Computed values

La3Rh4Ge4 (Immm) by r²SCAN -> states at the Fermi level 0.48 per eV per atom
LiRhP (P4/nmm) by r²SCAN -> states at the Fermi level 0.68 per eV per atom
Ca$_{3}$CuIn$_{3}$Ge$_{2}$ (P$\bar{6}$2m) by r²SCAN -> states at the Fermi level 0.20 per eV per atom
Sc7InS5 (Cmcm) by r²SCAN -> states at the Fermi level 0.61 per eV per atom
BaRhPt (Imma) by r²SCAN -> states at the Fermi level 0.49 per eV per atom
Sr$_{3}$Mg$_{4}$ (I4/mmm) by r²SCAN -> states at the Fermi level 0.72 per eV per atom
Sn$_{3}$Bi (P4/mmm) by r2SCAN+rVV10 -> states at the Fermi level 0.57 per eV per atom
Sc$_{5}$CoAu$_{4}$ (P4/mmm) by r²SCAN -> states at the Fermi level 0.59 per eV per atom
ScZrAs (P4/nmm) by r²SCAN -> states at the Fermi level 0.87 per eV per atom
La$_{5}$Pd$_{2}$Bi (I4/mcm) by r²SCAN -> states at the Fermi level 0.92 per eV per atom
Mg$_{2}$Pt$_{9}$Au (P4/mmm) by r²SCAN -> states at the Fermi level 0.86 per eV per atom
BaMg$_{2}$Si (P4/nmm) by r²SCAN -> states at the Fermi level 0.22 per eV per atom
La$_{3}$Pd$_{2}$PtSn$_{3}$ (P$\bar{6}$2m) by r²SCAN -> states at the Fermi level 0.23 per eV per atom
MgGaAlGe (R3m) by r²SCAN -> states at the Fermi level 0.19 per eV per atom
CrRu$_{6}$Ir$_{2}$ (C2/m) by r²SCAN -> states at the Fermi level 0.87 per eV per atom
WO$_{2}$ (P4$_{2}$/mnm) by r2SCAN+U -> states at the Fermi level 0.051 per eV per atom
Sr$_{4}$MgAg$_{3}$ (Pmm2) by r²SCAN -> states at the Fermi level 0.59 per eV per atom
HfGa$_{2}$Al$_{3}$ (P$\bar{4}$m2) by r²SCAN -> states at the Fermi level 0.30 per eV per atom
La$_{3}$CO$_{2}$ (P$\bar{3}$m1) by r²SCAN -> states at the Fermi level 0.24 per eV per atom
FrPd$_{2}$Sb (Pmmn) by r2SCAN+rVV10 -> states at the Fermi level 0.42 per eV per atom
Ca$_{2}$PdAu (Fm$\bar{3}$m) by r²SCAN -> states at the Fermi level 0.51 per eV per atom
La5CoZn2 (Pbam) by r²SCAN -> states at the Fermi level 1.07 per eV per atom
MgCuIn3 (P21/c) by r²SCAN -> states at the Fermi level 0.30 per eV per atom
MgMnRuGa (F$\bar{4}$3m) by r²SCAN -> states at the Fermi level 0.28 per eV per atom
Sr$_{2}$CuAg$_{3}$Sn$_{4}$ (P$\bar{4}$m2) by r²SCAN -> states at the Fermi level 0.39 per eV per atom
YPd$_{6}$In$_{5}$ (Cmmm) by r²SCAN -> states at the Fermi level 0.33 per eV per atom
EuTc$_{2}$O$_{8}$ (P$\bar{3}$m1) by r2SCAN+rVV10 -> states at the Fermi level 0.21 per eV per atom
CoRuGa$_{2}$ (P4/mmm) by r²SCAN -> states at the Fermi level 0.29 per eV per atom
TiTa$_{2}$Rh$_{3}$ (Cmmm) by r²SCAN -> states at the Fermi level 0.79 per eV per atom
Y$_{2}$Zn$_{6}$Ge$_{3}$ (P$\bar{6}$2m) by r²SCAN -> states at the Fermi level 0.15 per eV per atom
HfZr$_{2}$Rh (Cmcm) by r²SCAN -> states at the Fermi level 0.98 per eV per atom
La$_{4}$Ni$_{2}$C$_{5}$ (Pmm2) by r²SCAN -> states at the Fermi level 0.46 per eV per atom